Simulation summary

Calculations on KRbMg2As2 in P4mm, no. 99 with GGA-PBEsol yield a volume of the conventional unit cell of 164.3 Å³, a number of formula units Z of 1 and a volume per atom of 27.38 Å³.
With HSE12, we obtain for MgCu2SiS2Te2 in Fmm2, no. 42 a cell volume of 733.1 Å³ and a number of atoms in the cell of 32.
Calculations on PtNi3Cu2Al4 in P3m1, no. 156 with r²SCAN+rVV10 yield a unit-cell volume (10 atoms) of 135.9 Å³.
Calculations on 4H-Ag with r2SCAN meta-GGA yield a unit cell volume of 69.25 Å³ and a number of atoms in the cell of 4.
With GGA-PBEsol, we obtain for MoCo3 in Pmmn, no. 59 a unit cell volume (Z = 2) of 89.00 Å³.
With GGA-PBEsol, we obtain for Na4BaO3 in P3m1, no. 156 a unit-cell volume of 250.4 Å³ and a number of formula units Z of 2.
Calculations on InGa3As2P2 in Amm2 with SG4 yield a volume of the conventional unit cell of 360.4 Å³ and a number of formula units Z of 2.
With GGA-PBE, we obtain for PdNi in R-3m, no. 166 a unit cell volume (hexagonal axes) of 80.21 Å³ and a number of formula units Z of 3.
With r2SCAN meta-GGA, we obtain for MgAl2Se2Te2 in C2, no. 5 a unit cell volume of 408.3 Å³ and a number of atoms in the cell of 14.
Calculations on ordered Ta0.5Nb0.5Ru2Pt in I4/mmm, no. 139 with mBEEF yield a volume of the unit cell (16 atoms) of 229.9 Å³.
Calculations on Na2O in Fm-3m with PBE+D3 yield a unit cell volume of 167.2 Å³, a number of atoms in the cell of 12 and a volume per atom of 13.94 Å³.
With DFT-LDA, we obtain for GaSb in P42/mnm, no. 136 a unit-cell volume (8 atoms) of 234.9 Å³.
Calculations on Be3Zn2CdSe3Te3 in Cm, no. 8 with PET-MAD-S 1.6 (machine-learned potential) yield a unit-cell volume (Z = 2) of 572.1 Å³.
Calculations on MoAgCu2 in Pmm2 with GGA-PBEsol yield a unit-cell volume (Z = 1) of 55.41 Å³ and a volume per atom of 13.85 Å³.
Calculations on CoMn2F6 in C2/c, no. 15 with r²SCAN+U yield a volume of the unit cell (Z = 4) of 418.0 Å³.
With HSE06 hybrid DFT, we obtain for B3PAsSb in P3m1 a volume of the conventional unit cell (Z = 1) of 85.76 Å³.
With MACE-MPA-0 (machine-learned potential), we obtain for TaSiCSn in P3m1, no. 156 a cell volume of 135.5 Å³ and a number of formula units Z of 2.
With GGA-PBE, we obtain for CsKI2 in P4/mmm, no. 123 a unit cell volume of 217.6 Å³ and a number of formula units Z of 1.
With PET-OMat-S (machine-learned potential), we obtain for Y2CrMnO6 in P21/c, no. 14 (remark: not the ground state) a unit cell volume (Z = 2) of 229.7 Å³.
With r2SCAN meta-GGA, we obtain for InGa4As4Sb in Imm2 a volume of the conventional unit cell of 500.8 Å³, a number of formula units Z of 2 and a volume per atom of 25.04 Å³.
Calculations on KTe in P-62m, no. 189 with r²SCAN+rVV10 yield a unit cell volume (12 atoms) of 502.2 Å³.
Calculations on KVSe2O8 in C2/m, no. 12 with GGA-PBEsol yield a unit cell volume of 360.5 Å³ and a number of atoms in the cell of 24.
Calculations on Na3CuCdMo3O12 in Ia-3, no. 206 with r2SCAN meta-GGA yield a cell volume of 2170 Å³, a number of atoms in the cell of 160 and a volume per atom of 13.56 Å³.
With r²SCAN+U, we obtain for Ba4SrFeRu2O12 in P4, no. 75 a unit cell volume (20 atoms) of 287.0 Å³ and a volume per atom of 14.35 Å³.
Calculations on GdSc4 in I4/mmm, no. 139 with GGA-PBEsol (remark: not the ground state) yield a unit-cell volume (Z = 2) of 248.4 Å³.
Calculations on CaZnSi in P63/mmc with GGA-PBE yield a volume of the conventional unit cell (6 atoms) of 127.8 Å³ and a volume per atom of 21.30 Å³.
With GGA-PBE, we obtain for GaInAsSb in R3m a unit cell volume (hexagonal axes) of 363.6 Å³ and a number of formula units Z of 3.
With r2SCAN meta-GGA, we obtain for NiCo2Te4 in Fd-3m a volume of the unit cell (56 atoms) of 1174 Å³.
Calculations on Ba2AuCuAs2 in Amm2 with HSE06 hybrid DFT yield a unit cell volume (Z = 2) of 318.6 Å³.
Calculations on LuBr3 in P63/mmc, no. 194 with HSE06+D3 yield a unit cell volume of 281.9 Å³, a number of atoms in the cell of 8 and a volume per atom of 35.24 Å³.
With GGA-PBEsol, we obtain for CdCuS2 in P3m1, no. 156 a unit-cell volume of 163.9 Å³ and a number of atoms in the cell of 8.
Calculations on NaLiSn4As4 in P2/m, no. 10 with PET-OMAD-S (machine-learned potential) yield a unit cell volume of 242.4 Å³, a number of formula units Z of 1 and a volume per atom of 24.24 Å³.